Calculated properties

With MACE-MPA-0 (machine-learned potential), we obtain for AuCu3-type YSn3 [Pm-3m] (remark: without LO-TO splitting) a highest Γ-point phonon frequency of 132 cm-1.

With DFT-PBEsol, we obtain for Y6BiO12 [R-3] (-1.6% uniaxial strain along [0001]) a lowest q = 0 optical phonon frequency ν_opt (minus sign if imaginary) of 125.4 cm-1.

With DFT-r2SCAN, we obtain for Sc3As2Se [Immm] a temperature coefficient of resistivity at 300 K of 0.38 % per K, a 77 K resistivity of 1.8 uOhm cm, a ρ_wire (8 nm, 300 K, best of three axes) of 29 uOhm cm, a current-weighted average electron MFP ⟨ℓ⟩ at 300 K of 12 nm, a transport relaxation time τ_tr (Drude model, 300 K) of 17 fs and a Wiedemann–Franz electronic thermal conductivity at 300 K of 44 W m⁻¹ K⁻¹.

With DFT-r2SCAN, we obtain for the interface between Hf3Mo and Al2O3 (remark: a learned potential made the glass) a separated-electrode WF of 3.429 eV and a rigid work of separation of 3.593 J m-2.

With DFT-HSE06, we obtain for Bi3ScO6 [R-3] a clamped-ion dielectric permittivity ε(∞) of 5.06, a refractive index of 2.25, an optical birefringence of 0.086, a sub-bandgap reflectance of 0.148 and an electronic polarizability of 22.0 Å³ per formula unit.

With r2SCAN, against HSE06's band edges, we obtain for Mg on Ti's site in Ba3SrTi4O12 [I4mm] an acceptor CTL w.r.t. VBM of 0.29 eV and an ionisation energy of the defect's deepest level with respect to the closer band edge of 0.39 eV.

With r2SCAN+rVV10, we obtain for tetragonal InGaP2(100) [zincblende (110)]/tetragonal Si3Ge(112) [diamond structure (110)], lattice match 2 a work of separation per unit interface area of 2.63 J m-2, a shortest interfacial contact distance of 2.26 angstrom and an interface dipole Δ of 0.00 eV.

Calculations on CaPtO3 [Cmcm] (+1.5% shear strain between [100] and [010]) with DFT-HSE06 yield a calculated E_g (direct) of 3.153 eV.